Calculated properties

When a-Si₀.₅₄Na₀.₃B₀.₁₆O₁.₄₇ is calculated with r2SCAN+rVV10 (remark: a learned potential made the glass), the electronic dielectric constant is 2.20 and the static dielectric constant is 5.25. When a-Ta₀.₆₈Hf₀.₁₈Y₀.₁₄O₂.₂₇ is calculated with r2SCAN+rVV10 (remark: a learned potential made the glass), the electronic dielectric constant is 4.24 and the static dielectric constant is 18.7. We ran r2SCAN+rVV10 on a-Zn₀.₄₅In₀.₃₉W₀.₁₆O₁.₅₁ (remark: a learned potential made the glass) and found that its electronic dielectric constant is 4.30 and its static dielectric constant is 16.5. When amorphous silicon strontium aluminum oxynitride (Sr/(Si+Sr+Al) = 0.3, Al/(Si+Sr+Al) = 0.19, N/(N+O) = 0.19) is calculated with r2SCAN+rVV10 (remark: a learned potential made the glass), the electronic dielectric constant is 2.84 and the static dielectric constant is 8.78. We ran r2SCAN+rVV10 on amorphous Nb11Te89 oxide (remark: a learned potential made the glass) and found that its electronic dielectric constant is 4.67 and its static dielectric constant is 25.6. We ran r2SCAN+rVV10 on amorphous Hf82Sc13Mg5 oxide (remark: a learned potential made the glass) and found that its electronic dielectric constant is 4.36 and its static dielectric constant is 20.7. When a-Al₀.₆₉Ge₀.₁₄Si₀.₀₉B₀.₀₈O₁.₆₂ is calculated with r2SCAN+rVV10 (remark: a learned potential made the glass), the electronic dielectric constant is 2.78 and the static dielectric constant is 7.76. We ran r2SCAN+rVV10 on a-In₀.₈₈Zn₀.₁₂Ox (remark: a learned potential made the glass) and found that its electronic dielectric constant is 4.61 and its static dielectric constant is 16.4. We ran r2SCAN+rVV10 on amorphous C56B35H9 at 2.450 g/cm³ (remark: a learned potential made the glass) and found that its electronic dielectric constant is 13.3 and its static dielectric constant is 18.3. We ran r2SCAN+rVV10 on amorphous silicon aluminum magnesium boron oxynitride (Al/(Si+Al+Mg+B) = 0.28, Mg/(Si+Al+Mg+B) = 0.23, B/(Si+Al+Mg+B) = 0.16, N/(N+O) = 0.47) (remark: a learned potential made the glass) and found that its electronic dielectric constant is 3.29 and its static dielectric constant is 8.41. We ran r2SCAN+rVV10 on a-InGaOx (In:Ga = 74:26) (remark: a learned potential made the glass) and found that its electronic dielectric constant is 4.29 and its static dielectric constant is 16.3. We ran r2SCAN+rVV10 on amorphous aluminum silicon zirconium hafnium oxynitride (Si/(Al+Si+Zr+Hf) = 0.24, Zr/(Al+Si+Zr+Hf) = 0.14, Hf/(Al+Si+Zr+Hf) = 0.12, N/(N+O) = 0.09) (remark: a learned potential made the glass) and found that its electronic dielectric constant is 3.22 and its static dielectric constant is 10.1.